Calculated properties

Compound	Symmetry	Functional	Result
Hf4RuRh3	I4/mmm, no. 139	PBEsol	D(E) averaged from about 0.4 eV below to about 0.4 eV above EF 0.778 states/eV per atom
MgSc2SiO6	P-6m2, no. 187	PBEsol	cell volume per atom 10.6 Å3/atom